With BEEF-vdW, we obtain for trichromium silicide (Pm3̄n) a magnetic moment per formula unit of 0.00 μB.